First-principles data

Nb₄Ga₃ [P6/mmm] was studied in LDA, where its V/N equals 15.8 Å^3/atom.

Within r2SCAN, Ca₄Ag₅Au₂ [P2/m] is found to have a V/N of 23.7 Å^3/atom.